Computed values

CoPt2Ni [P4/mmm, #123]; SevenNet-l3i5 (machine-learned potential); unit-cell volume (Z = 1): 53.77 Å³; volume per atom: 13.44 Å³
L12 ZrRh3 [Pm-3m]; r2SCAN meta-GGA; unit-cell volume (Z = 1): 60.68 Å³